crystal & space group & system & method & a [angstrom] & unit-cell parameter c [angstrom] & ρ$_{calc}$ [g/cm3] & average distance from each atom to its closest neighbor [angstrom] & shortest Hf–neighbor distance in the first coordination shell [angstrom] & distance from hafnium to the furthest atom in its first coordination sphere [angstrom] \\
\hline
tetragonal Hf$_2$FePtSb$_2$ & I$\bar{4}$2d & -1.2% biaxial strain in the (001) plane & HSE06 & 6.127 & 12.38 & 12.17 & 2.627 & 2.618 & 3.242 \\